First-principles data

When ScCrO3 (P213) is calculated with r²SCAN+U, the unit cell volume (20 atoms) is 216.0 Å³. When Hf2Pd3Ag (P4mm) is calculated with DFT-r2SCAN, the unit cell volume is 103.2 Å³ and the number of formula units Z is 1.